Computed values

Crystal, Space group, Theory, ħω_p [eV], r.m.s. Fermi speed [×10⁵ m/s], Interconnect figure of merit ρλ [×10⁻¹⁶ Ω m²], "ωp,min [eV]", Maximum plasma energy ħω_p [eV], ρ × λ (best axis) [×10⁻¹⁶ Ω m²]
SrCu2GeP, I4mm, r²SCAN, 4.52, 7.66, 18.8, 3.91, 4.80, 17.3
orthorhombic Gd3Os, "Pnma, #62", r²SCAN, 1.47, 1.85, 46.3, 1.29, 1.61, 40.8
rhombohedral Cu3IrZr4, "R-3m, #166", r²SCAN, 3.22, 2.86, 15.6, 2.99, 3.33, 15.3
CaNbNi10, Pmmm, r²SCAN, 3.41, 2.69, 12.8, 2.74, 3.99, 9.40